First-principles data

When Al0.5In0.5N (alloy, wurtzite, P63mc) is measured, the optical gap is 2.56 eV (film, sputtered on sapphire, degenerate n-type 10^20-10^21 cm-3, Burstein-Moss shifted). PBEsol gives ordered Al0.5In0.5N (Pmc2_1) a calculated energy band gap of 1.34 eV.

r2SCAN predicts that KAuO2 (potassium gold oxide) (C2/m) has a direction-averaged hole mass mh (harmonic mean) of 1.653 m0 and a median of the energy distribution of optical transitions of 6.316 eV.

r2SCAN gives the Pd-Au-Zn compound Pd5Au2Zn (I4/mmm) a N(EF) including spin-orbit coupling of 0.64 per eV per atom.

r2SCAN predicts that the Sc-Rh-Pt compound Sc4Rh2Pt (R-3m) has a small-sphere absorption in water over the 400–700 nm range of 20 μm²/μm³ and a small-sphere absorption in water over the 700–1350 nm range of 5.1 μm²/μm³.

r2SCAN and HSE06 gives BaAg2CuV2O8 (P-1) a wavenumber of the highest-lying longitudinal polar phonon of 926 1/cm.

HSE06 predicts that Ir7Cd (Fm-3m) has an incompressibility of 338 GPa.

r2SCAN predicts that the Mo-Al compound MoAl (Fd-3m) has a CIELAB lightness L* of 76, a CIELAB red-green coordinate a* of 11, a b* of 2 and a chroma C* of 11.

r2SCAN+U+rVV10 predicts that CsCr(NH3)6(ClO4)2Cl2 (R-3) has a formation energy per atom of -0.61 eV/atom.

r2SCAN gives Sr2Al3Ge4 (strontium aluminum germanide) (Cmce) a Bader partial charge averaged over Sr sites of 1.32 e, a Bader partial charge averaged over Al sites of 1.28 e and a Bader partial charge averaged over Ge sites of -1.62 e.

r2SCAN gives ZnPdF6 (zinc palladium fluoride) (R-3) (at 300 K) a phonon thermal conductivity along the a axis of 6.1 W/mK, a lattice thermal conductivity along [010] of 6.1 W/mK and a c-axis lattice thermal conductivity of 8.7 W/mK.

When NbSe2 (P63/mmc) is measured, the Debye temperature is 210 K. r2SCAN+rVV10 gives 3R-NbSe2 (R3m) (remark: metallic, and in good metals electrons carry most of the heat) a bulk-to-shear modulus ratio of 1.73, a longitudinal sound velocity of 3.58 km/s, a transverse sound velocity of 2.04 km/s, an average speed of sound of 2.27 km/s, a Debye temperature θD of 240 K and a κ_min of 0.54 W/mK.

PBE0 gives a F_{i}-Sr_{Zr} pair in monoclinic ZrO2 (remark: Sr_Zr–F_i can rearrange into a lower defect; F_i can rearrange into a lower defect) a binding energy Eb for (Sr_{Zr}–F_{i}) (q = -3) from Sr_{Zr} (q = -2) + F_{i} (q = -1) (isolated defects minus complex) of 0.35 eV.

r2SCAN gives Ag2HgF8 (P4/mcc) a r²SCAN energy gap without spin-orbit interaction of 1.54 eV.

r2SCAN with HSE06 band edges gives a Va_{Ba} center in BaCu2SnS4 (barium copper tin sulfide) (P3_121) (remark: further charges may be stable) a (−/2−) double acceptor level above the valence band of 0.24 eV and a (−/2−) double acceptor level below the conduction band of 1.36 eV.

r2SCAN gives InGaS2 (I4/mcm) a volume per atom of 23.0 A^3/atom.

r2SCAN predicts that the silicon 2p core state in NdMn2Si2 (neodymium manganese silicide) (I4/mmm) (reference: silicon, in space group 227) has an EB referred to the Fermi level of 98.46 eV, a core-electron binding energy shift (ΔCEBE) of -0.33 eV, an initial-state BE shift of 0.03 eV and a screening contribution to ΔEB of -0.36 eV.

GFN1-xTB (tight binding) predicts that ordered PbSe0.5Te0.5 (Pmm2) (+2.4% uniaxial strain along [010]) has a volume per atom of 29.5 A^3/atom.

r2SCAN+rVV10 predicts that K4ScPa3Te8 (potassium scandium protactinium telluride) (R-3m) has a shortest Sc–Te distance of 3.00 Å, a shortest Pa–Te distance of 3.13 Å and a shortest K–Te distance of 3.42 Å.

r2SCAN+U gives CeNb2VO8 (cerium niobium vanadium oxide) (Cmmm) a saturation magnetisation μ_0M_s of 0.23 T and a DOS spin polarization at EF of 100 %.

HSE06 predicts that Ni2V3W(PO4)6 (P1) has a calculated direct gap Eg^dir of 2.17 eV.

r2SCAN+rVV10 predicts that a Fm-3m Au(100)/P4_2/ncm AuBr(001) junction (remark: this method failed a lab check: work of separation) has a work of separation of 0.46 J m-2.

r2SCAN+rVV10 gives a pair of Si_Te and Te_Si antisite defects in Ga2SiTe (I-42d) (charge: 0) an E_f (close antisite pair) of 0.66 eV.

r2SCAN + spin-orbit coupling predicts that Mn6NiPt (P4/mmm) has a magnetization due to electron spin of 0.84 T.

r2SCAN predicts that CdHg5S2Se4 (P1) has a volume per atom of 28.2 A^3/atom.